Calculated properties

compound  space group  case  functional  highest power factor over relaxation time (300 K) [×10¹⁰ W/(m K² s)]  highest power factor over relaxation time (600 K) [×10¹⁰ W/(m K² s)]  highest power factor over relaxation time (900 K) [×10¹⁰ W/(m K² s)]
ZnMgS2  Pmn21  electrons as charge carriers  r2SCAN+SOC  2.0  5.5  12